First-principles data

* ordered Ge0.125Si0.875 (space group P-43m): r2SCAN root mean square displacement (RMSD) of silicon atoms along a single axis at 0 K 4.8 pm, root mean square displacement (RMSD) of silicon atoms along a single axis at room temperature 7.7 pm, root mean square displacement (RMSD) of germanium atoms along a single axis at 0 K 4.0 pm, root mean square displacement (RMSD) of germanium atoms along a single axis at room temperature 7.7 pm